Computed values

Y12Fe6Zn [Im-3] was studied in r2SCAN, where its formation energy from the elements equals 0.1 eV atom⁻¹. Within r2SCAN, a-Si-B-Zn-Al-O (cation ratio Si:B:Zn:Al = 50:22:18:10) (remark: a learned potential made the glass) is found to have an εs of 4.78. Within r2SCAN, ScPd2In7 [I4/mmm] is found to have a C11 of 127 GPa, a C12 of 41.9 GPa, a C13 of 61.5 GPa, a C33 of 123 GPa, a C44 of 33.0 GPa and a C66 of 30.7 GPa. GdHfN2 [R-3m] was studied in r2SCAN, where its resistivity–mean free path product along the worst axis equals 15.6 ×10⁻¹⁶ Ω m². Within r2SCAN, URhPO [P4/nmm] is found to have a cell volume per atom of 15 Å³ per atom. CoMnSe2 [I-42d] was studied in HSEsol, where its net magnetic moment μ equals 0.5 Bohr magnetons per atom. Interstitial Zr in ZrGeO4 [I41/a] (in the growth that favours it most) was studied in r2SCAN with HSE06 band edges (remark: further charges may be stable), where its E_form at the VBM (q = +4) equals -6.99 eV. NbMo [C2/m] was studied in PBEsol, where its frequency of the lowest Γ-point optical mode (negative values denote imaginary frequencies) equals 186.1 1/cm, its λ equals 0.327 and its electronic mean free path at room temperature equals 13.04 nm. lanthanum-nickel-phosphorus amorphous alloy (50 at.% La, 44 at.% Ni and 6 at.% P) was studied in r2SCAN (remark: a learned potential made the glass), where its density equals 6.88 g/cm^3. LiHf2Cl6 [P-31m] was studied in r2SCAN, where its cell parameter a equals 5.994 Å, its lattice parameter c equals 6.246 Å, its density equals 4.926 g/cm^3, its nearest-neighbor distance averaged over all atoms equals 2.523 Å, its minimum first-shell distance around Li equals 2.518 Å and its maximum distance from Li to its first-shell neighbors equals 2.518 Å. Within HSE06, Rb2NpO2Cl4 [C2/m] is found to have a calculated minimum direct band gap of 3.37 eV. Within r2SCAN+rVV10 with HSE06 band edges, CuZn(110) in contact with tellurium dioxide (101) is found to have an n-type barrier height of 1.52 eV. LaIr4Si2 [P4_2/mnm] was studied in r2SCAN, where its 5d-projected local density of states at the Fermi level per eV per lanthanum atom equals 0.19, its 4f-projected local density of states at the Fermi level per eV per lanthanum atom equals 0.053, its 5d-projected local density of states at the Fermi level per eV per iridium atom equals 0.57 and its 3p-projected local density of states at the Fermi level per eV per silicon atom equals 0.17. Within r2SCAN, Ba3TeO6 [R-3] is found to have a formation energy from the elements of -2.5 eV atom⁻¹. NbFe4Zn [F-43m] was studied in r2SCAN, where its 4d-projected local density of states at the Fermi level per eV per niobium atom equals 0.37, its 3d-projected local density of states at the Fermi level per eV per iron atom equals 0.39 and its 3d-projected local density of states at the Fermi level per eV per zinc atom equals 0.011. B2O3 [P2_12_12_1] was studied in r2SCAN, where its ⟨V_Bader⟩(B) equals 1.2 Å^3 and its ⟨V_Bader⟩(O) equals 11.2 Å^3.